DFT results

[HSE06] Al4SiO8 in C2/m: conventional cell volume = 246.6 Å³, number of formula units Z = 2, volume per atom = 9.485 Å³